HSE06 with spin–orbit coupling predicts that electrons in KScF4 [C2/m] has a highest power factor over relaxation time (300 K) of 6.2 ×10¹⁰ W/(m K² s), a highest power factor over relaxation time (600 K) of 8.8 ×10¹⁰ W/(m K² s) and a highest power factor over relaxation time (900 K) of 13 ×10¹⁰ W/(m K² s).
r2SCAN with spin–orbit coupling gives conduction-band electrons in Ba<sub>2</sub>Cu<sub>2</sub>TeSF<sub>2</sub> [No. 99] a highest power factor over relaxation time (300 K) of 6.6 ×10¹⁰ W/(m K² s), a highest power factor over relaxation time (600 K) of 21 ×10¹⁰ W/(m K² s) and a highest power factor over relaxation time (900 K) of 38 ×10¹⁰ W/(m K² s).
r2SCAN with spin–orbit coupling predicts that electrons in MgInF5 [C2/c] has a highest power factor over relaxation time (300 K) of 3.2 ×10¹⁰ W/(m K² s), a highest power factor over relaxation time (600 K) of 8.7 ×10¹⁰ W/(m K² s) and a highest power factor over relaxation time (900 K) of 16 ×10¹⁰ W/(m K² s).
HSE predicts that holes in Ba<sub>3</sub>Al<sub>3</sub>P<sub>5</sub> [No. 167] has a highest power factor over relaxation time (300 K) of 7.1 ×10¹⁰ W/(m K² s), a highest power factor over relaxation time (600 K) of 8.5 ×10¹⁰ W/(m K² s) and a highest power factor over relaxation time (900 K) of 8.9 ×10¹⁰ W/(m K² s).
r2SCAN with spin–orbit coupling predicts that conduction-band electrons in Li<sub>2</sub>BaMg(PO<sub>4</sub>)<sub>2</sub> [No. 147] has a highest power factor over relaxation time (300 K) of 13 ×10¹⁰ W/(m K² s), a highest power factor over relaxation time (600 K) of 36 ×10¹⁰ W/(m K² s) and a highest power factor over relaxation time (900 K) of 54 ×10¹⁰ W/(m K² s).
r2SCAN with spin–orbit coupling predicts that electrons in Ba3SiO5 [I4/mcm] has a highest power factor over relaxation time (300 K) of 17 ×10¹⁰ W/(m K² s), a highest power factor over relaxation time (600 K) of 32 ×10¹⁰ W/(m K² s) and a highest power factor over relaxation time (900 K) of 39 ×10¹⁰ W/(m K² s).
r2SCAN with spin–orbit coupling predicts that conduction-band electrons in ordered Ba<sub>0.5</sub>Sr<sub>1.5</sub>Sn [No. 26] (remark: The undoped crystal's own electrons and holes change the coefficient by 10 μV/K or more up to 10¹⁸ per cm³ at 600 K and up to 10¹⁹ at 900 K, and the second set's often at heavier doping and lower temperature too. Those values hang on the gap, and on giving electrons and holes the same relaxation time. r2SCAN usually makes a gap too narrow) has a highest power factor over relaxation time (with a coefficient of at least 100 microvolt per K, 300 K) of 2.7 ×10¹⁰ W/(m K² s) and a highest power factor over relaxation time (with a coefficient of at least 100 microvolt per K, 600 K) of 11 ×10¹⁰ W/(m K² s).
r2SCAN with spin–orbit coupling gives holes in Be<sub>2</sub>Sn<sub>2</sub>As<sub>3</sub>P [No. 5] (remark: The undoped crystal's own electrons and holes change the coefficient by 10 μV/K or more up to 10¹⁸ per cm³ at 900 K, and the second set's often at heavier doping and lower temperature too. Those values hang on the gap, and on giving electrons and holes the same relaxation time. r2SCAN usually makes a gap too narrow. HSE06 gives these bands a gap of 1.26 eV) a highest power factor over relaxation time (with a coefficient of at least 100 microvolt per K, 300 K) of 6.6 ×10¹⁰ W/(m K² s) and a highest power factor over relaxation time (with a coefficient of at least 100 microvolt per K, 600 K) of 25 ×10¹⁰ W/(m K² s).